formula & space group & system & method & remark & result \\
\hline
YHBr2 & P63/mmc & +2.4% biaxial strain in the (0001) plane, other dimensions held & r2SCAN+D3(BJ) & - & lowest optical phonon frequency at Γ (imaginary shown as negative) 16.85 cm-1 \\
NiPtAg2 & P4mm, No. 99 & - & r2SCAN & - & per-atom electron population of the occupied Ni(3d) states 8.8; occupied Ni 3d band centre relative to E_F -1.88 eV; per-atom electron population of the occupied Pt(5d) states 9.1; occupied Pt 5d band centre relative to E_F -3.25 eV; per-atom electron population of the occupied Ag(4d) states 9.9; occupied Ag 4d band centre relative to E_F -4.73 eV \\
cubic Sc2O3 & - & defect pair of a Sc vacancy and an O vacancy & r2SCAN & the host may rearrange around v_O–v_Sc(+2) & metastable (2+/+) defect level above the top of the valence band 0.83 eV \\
Y2Ni5Si3 & Ibam & - & r2SCAN & - & average Bader volume of Y 14.2 Å³; average Bader volume of Ni 14.7 Å³; average Bader volume of Si 14.8 Å³ \\
alpha-quartz SiO2 & P3221 & interstitial O next to interstitial O & HSE06 & O_i–O_i(-3) is lower with its parts further apart; O_i–O_i(-3) may not be converged & (2-/3-) defect level above the top of the valence band 7.05 eV; (2-/3-) defect level below the bottom of the conduction band 0.73 eV \\
Ru2Al3(001) slab & I4/mmm, No. 139 & Al termination above Ru & r2SCAN & - & work function 3.28 eV \\
BaAu12Ga6 & R-3m & - & r2SCAN & - & unscreened Drude ħω_p 4.78 eV; minimum Drude plasma frequency over polarization directions 4.59 eV; first (lowest) plasmon energy 10.76 eV; plasmonic figure of merit −ε′/ε″ at 633 nm 1.1; total solar absorptance of an opaque surface 25 %; T_vis of a 10 nm film 26 % \\
rubidium-intercalated graphite (RbC8) & - & - & r2SCAN & - & Fermi-level density of states 0.20 per eV per atom \\
FrYSe2 & R-3m & - & ωB97X & - & calculated VBM–CBM gap 7.05 eV \\
Ga2SbP & I-42d, No. 122 & - & Boltzmann equation in r2SCAN & - & relative coherence contribution to the lattice thermal conductivity at room temperature (BTE, r2SCAN) 0.49 %; κ_ph anisotropy ratio (max/min, 300 K, r2SCAN-BTE) 1.12; smallest principal value of the lattice thermal conductivity tensor at room temperature from the Boltzmann transport equation with r²SCAN 25.46 W/(m K); average phonon linewidth-to-frequency ratio at room temperature from the Boltzmann transport equation with r2SCAN 0.50 %; isotropic average of the lattice thermal conductivity tensor at room temperature (Boltzmann transport, r2SCAN meta-GGA) 27.49 W/(m K); direction-averaged κ_L (r2SCAN, 300 K, 20 nm grains) 3.6 W/(m K) \\
PtInF6 & P-1, No. 2 & 300 K & r2SCAN & - & κ-weighted median phonon group velocity for transport along the least conductive direction 1.6 km s⁻¹; median τ of heat-carrying phonons along the direction of lowest κ 7.2 ps \\
Ba2HfSe2S2 & I4/mmm, No. 139 & - & HSE06+SOC & - & intrinsic thermopower at 600 K with a scattering rate proportional to the density of states -903 μV K⁻¹; intrinsic thermopower at 900 K with a scattering rate proportional to the density of states -728 μV K⁻¹ \\
C4H5F2NO2 & P21/c, No. 14 & under an applied pressure of 3 GPa & r2SCAN+D3(BJ) & - & largest C–ligand distance in the first coordination shell 1.501 angstrom; volumetric strain -11.73 % \\
amorphous La49Ti23Zr16Hf12 oxide & - & - & r2SCAN+rVV10 & a learned potential made the glass & high-frequency dielectric constant ε_∞ 4.49; ε_s 22.4 \\
LaPt & Cmcm & (100) surface, 3.9 Å film & PBEsol & - & E_surf 1.04 J/m² \\
GaAs & - & defect pair of In at the Ga position and B at the Ga position & HSE06 & - & net magnetic moment of the defect with charge 0 0 μB \\
ScAgCr2O8 & I-4m2, No. 119 & under an applied pressure of 12 GPa & PBEsol+DMFT & - & maximum dynamically screened moment of a d shell in the paramagnetic state 0.058 μB; largest equal-time local magnetic moment of any d shell 1.697 μB \\
La2Mg3Ge3 & C2/m, No. 12 & - & r2SCAN & - & average volume per atom 24.2 A^3/atom \\
BPSe4 & I-4, No. 82 & - & r2SCAN & - & convex hull distance ΔE_hull 22 meV per atom; crystal binding energy relative to isolated atoms 3.42 eV per atom; mass per unit volume 4.27 g/cc \\
Ni5RhTe12 & C2/m, No. 12 & - & r2SCAN+rVV10 & - & PDOS(E_F) of nickel 3d orbitals per eV per atom of Ni 0.43; PDOS(E_F) of rhodium 4d orbitals per eV per atom of Rh 0.26; PDOS(E_F) of tellurium 5s orbitals per eV per atom of Te 0.016; PDOS(E_F) of tellurium 5p orbitals per eV per atom of Te 0.44 \\
Nb2AlC MAX phase & P63/mmc, No. 194 & - & r2SCAN & - & per-atom electron population of the occupied Nb(4d) states 4.1; occupied Nb 4d band centre relative to E_F -3.18 eV; per-atom electron population of the occupied Al(3p) states 2.1; occupied Al 3p band centre relative to E_F -3.00 eV; per-atom electron population of the occupied C(2p) states 3.1; occupied C 2p band centre relative to E_F -4.70 eV \\
Zr2VW2ReO16 & P-1, No. 2 & - & r2SCAN+rVV10 & - & modulus of elasticity in shear 46 GPa; elastic modulus (E) 111 GPa \\
SrMg6Ga2 & P4/mmm, No. 123 & - & SCAN & - & average volume per atom 23.4 A^3/atom \\
MgTaN2 & R-3m, No. 166 & - & HSEsol+SOC & - & N(E) within ~0.2 eV of E_F 0.218 states/eV per atom; mean magnitude of the group velocity on the Fermi surface 7.815 10⁵ m/s \\